First-principles data

Task: estimate the PBEsol result for Sc2Ge (space group P4/nmm, #129).
Answer: resistivity–mean free path product in the basal plane 17.94 10⁻¹⁶ Ω m², ρ0λ along c 29.21 10⁻¹⁶ Ω m², isotropic Poisson ratio (VRH) 0.233, speed of sound (longitudinal, polycrystalline) 5.877 km s⁻¹, aggregate shear-wave velocity VS 3.467 km s⁻¹ and Debye temperature from elastic constants 421.4 K

Q: What does TM give for ZrScMg (space group I4mm, #107)?
A: The resistivity–mean free path product in the basal plane is 18.05 10⁻¹⁶ Ω m² and the ρ0λ along c is 29.27 10⁻¹⁶ Ω m².

Task: estimate the r2SCAN+rVV10 result for NiRuMo2 (space group P4/mmm, #123).
Answer: resistivity–mean free path product in the basal plane 7.534 10⁻¹⁶ Ω m² and ρ0λ along c 7.208 10⁻¹⁶ Ω m²

Q: What does r²SCAN give for InY2P (space group R-3m, #166)?
A: The resistivity–mean free path product in the basal plane is 17.87 10⁻¹⁶ Ω m² and the ρ0λ along c is 25.22 10⁻¹⁶ Ω m².

Task: estimate the PBEsol result for LaMg2Sr (space group P4/mmm, #123).
Answer: resistivity–mean free path product in the basal plane 17.92 10⁻¹⁶ Ω m², ρ0λ along c 32.37 10⁻¹⁶ Ω m² and isotropic Poisson ratio (VRH) 0.233